Simulation summary

1. hexagonal Ho3Mn3Ga2Si (space group P-62m, No. 189): DFT-r2SCAN ΔE_hull 26 meV per atom, total density of states (TDOS) at EF 0.46 per eV per atom, band-structure Sommerfeld coefficient γ_band 9.81 mJ/(mol K²), calculated density 7.76 g/cc, total magnetization excluding 4f moments 0.00 μB per formula unit
2. HfCoIrAl (space group F-43m): DFT-r2SCAN ΔE_hull 0.0 meV per atom, energy of cohesion 6.32 eV/atom, total density of states (TDOS) at EF 0.27 per eV per atom, band-structure Sommerfeld coefficient γ_band 2.52 mJ/(mol K²), calculated density 12.79 g/cc, formation energy per atom including spin-orbit coupling -0.866 eV/atom